{"formula": "rhombohedral Ni-Pb compound Ni₅Pb", "sg": "#155", "xc": "SevenNet-0 (machine-learned potential)", "volume per atom [Å3/atom]": 12.8}
{"formula": "(100) tetragonal Mg-La-Sn compound MgLaSn surface", "sg": "#129", "case": "t_film = 9.2 Å", "xc": "r2SCAN", "WF [eV]": 3.41}
{"formula": "monoclinic V-Nb compound V₉Nb₂", "sg": "#12", "case": "external pressure of 12 GPa", "xc": "PET-MAD-S 1.6 (machine-learned potential)", "volume per atom [Å3/atom]": 13.3}
{"formula": "C2H12FN6O3P", "sg": "Cm", "xc": "r2SCAN+rVV10", "calculated band gap [eV]": 5.38}
{"formula": "cubic perovskite BaCrO3", "sg": "Pm-3m", "case": "double counting: following, bands: r2scan, kelvin: 600", "xc": "r2SCAN+DMFT at 600 K, paramagnetic", "paramagnetic DMFT band gap [eV]": 0.0, "maximum persistent local magnetic moment along one axis in the paramagnetic state (DMFT) [μB]": 1.78, "largest instantaneous local magnetic moment along one axis from DMFT [μB]": 2.32}
{"formula": "tetragonal Cs₂Th(AsO₄)₂", "sg": "#141", "xc": "r2SCAN + SOC", "spin splitting of the valence band [meV]": 0.00, "k-linear spin-splitting coefficient of the valence band [eV Å]": 0.00, "magnitude of the conduction-band spin splitting [meV]": 0.00, "conduction band spin splitting parameter α_c [eV Å]": 0.00}
{"formula": "(Hf₀.₇₆Ti₀.₂₄)O₂ glass", "xc": "r2SCAN", "remark": "a learned potential made the glass", "total dielectric constant (electronic + ionic)": 20.409}
{"formula": "tetragonal KNaLaBiO₅", "sg": "#129", "xc": "r2SCAN", "EFG V_zz (K) [×10²¹ V/m²]": 2.30, "K quadrupolar asymmetry parameter η_Q": 0.00, "magnitude of e²qQ/h at the K site [MHz]": 3.36, "highest nuclear quadrupole resonance frequency of potassium [MHz]": 1.68, "EFG V_zz (Na) [×10²¹ V/m²]": 0.64, "Na quadrupolar asymmetry parameter η_Q": 0.00}
{"formula": "monoclinic cesium uranium cadmium arsenide (Cs₂UCd₂As₄)", "sg": "#12", "xc": "r2SCAN+rVV10", "mean Bader basin volume V_Bader of Cs [Å3]": 38.1, "mean Bader basin volume V_Bader of U [Å3]": 20.8, "mean Bader basin volume V_Bader of Cd [Å3]": 20.8, "mean Bader basin volume V_Bader of As [Å3]": 33.0}
{"formula": "monoclinic ScZr₃Cr₈Al₆C₆", "sg": "#8", "xc": "r2SCAN", "bulk modulus B [GPa]": 147}
{"formula": "NbNiGe", "sg": "I4/mmm", "case": "(001) surface, 19.3 Å film", "xc": "HSE06", "remark": "doubtful: it includes the strain energy of another functional's geometry", "specific surface energy [J m-2]": 2.06}
{"formula": "tetragonal bismuth aluminum selenide (BiAl₂Se₄)", "sg": "#126", "xc": "r2SCAN+rVV10", "bulk modulus B [GPa]": 26}
{"formula": "trigonal barium yttrium rhodium oxide (Ba₃YRh₂O₉)", "sg": "#164", "xc": "HSE06", "calculated direct band gap [eV]": 0.72}
{"formula": "tetragonal Au-Cu-Al compound Au₂CuAl", "sg": "#123", "xc": "HSEsol", "density of states within about 0.2 eV of the Fermi energy [states/eV per atom]": 0.204, "mean Fermi velocity ⟨v_F⟩ [10⁵ m/s]": 13.79}
{"formula": "monoclinic zirconium copper germanide (Zr₂CuGe)", "sg": "#11", "xc": "r2SCAN", "mean Bader basin volume V_Bader of Zr [Å3]": 15.8, "mean Bader basin volume V_Bader of Cu [Å3]": 18.9, "mean Bader basin volume V_Bader of Ge [Å3]": 22.7}
{"formula": "monoclinic bismuth titanium oxide (Bi₂Ti₂O₇)", "sg": "#12", "case": "V_O, Wyckoff position 8j (0.23, 0.33, 0.74), chemical potential limit giving the lowest defect formation energy", "xc": "r2SCAN with HSE06 band edges", "remark": "further charges may be stable", "formation energy with the Fermi level at midgap [eV]": 0.46}